Calculated properties

At the r2SCAN+U level, Ag6V2F9 in C2/c, monoclinic shows a mass density of 6.40 g/cm3, a decomposition energy (negative if stable) of 35 meV atom⁻¹ and a Fermi-level density of states of 0.22 per eV per atom. Measurements on LiZnSb (GaGeLi type, P63mc) find a density of 5.222 g/cm³. According to r2SCAN, lithium zinc antimonide in F-43m, cubic has a mass density of 5.28 g/cm3 and an E_coh per atom of 2.32 eV atom⁻¹. According to r2SCAN+U+rVV10, ZnMnGe2O6 in C2/c, monoclinic has a mass density of 5.24 g/cm3 and a decomposition energy (negative if stable) of 38 meV atom⁻¹. According to r2SCAN+U, NaMnSbO3 in P-1, triclinic has a mass density of 4.13 g/cm3. According to r2SCAN+rVV10, bulk Janus 3R-molybdenum sulfide selenide has a mass density of 5.96 g/cm3, a decomposition energy (negative if stable) of 7 meV atom⁻¹ and an E_coh per atom of 4.79 eV atom⁻¹. According to r2SCAN, ReAlGe in I4mm, tetragonal has a mass density of 11.13 g/cm3 and an E_coh per atom of 5.27 eV atom⁻¹. According to PBEsol, Nb3CN in R3m, rhombohedral has a mass density of 8.115 g/cm3, a mean nearest-neighbour (NN) spacing of 2.169 angstrom, a cell length a of 3.097 angstrom, a c of 22.52 angstrom and an average first-shell bond length around the Nb site of 2.187 angstrom. At the r2SCAN level, RaBa2Sb2 in P-3m1 shows a mass density of 5.37 g/cm3, a decomposition energy (negative if stable) of 10 meV atom⁻¹ and an E_coh per atom of 3.37 eV atom⁻¹.